Calculated properties

According to r²SCAN+rVV10, HgBeTe2 (Cm) has an E_hull of 35 meV atom⁻¹, a cohesive energy of 2.69 eV/atom, a ρ_calc of 6.93 g/cm3 and a ΔHf (incl. SOC) of -0.281 eV/atom.
According to r2SCAN, hexagonal Fe6HfGe6 (P6/mmm) has a free-carrier plasma energy without interband screening of 1.50 eV, a smallest principal Drude plasma energy ħω_p of 1.28 eV, a first (lowest) plasmon energy of 19.17 eV, a fraction of incident sunlight absorbed by an opaque specimen of 45 %, a VLT (10 nm film) of 21 % and a hyperbolic bandwidth of 0.00 eV.